Simulation summary

| Compound | Space group | Theory | Smallest principal plasma frequency [eV] | max. eigenvalue of the ω_p tensor [eV] | Plasma frequency for light polarized along a [eV] | Drude plasma frequency for E ∥ b [eV] | c-axis plasma frequency [eV] | v_F (rms) [10⁵ m/s] |
|---|---|---|---|---|---|---|---|---|
| TiTe3 | P21/m | r2SCAN+rVV10 | 0.79 | 5.71 | 5.71 | 2.60 | 1.16 | 6.51 |
| intermetallic LaRh₃Zn₂ | No. 191 | r2SCAN | 3.45 | 5.55 | 3.45 | 3.45 | 5.55 | 5.01 |
| Sm₃Ge₂Si₂ | No. 71 | r2SCAN | 2.20 | 4.05 | 4.05 | 2.20 | 2.78 | 5.43 |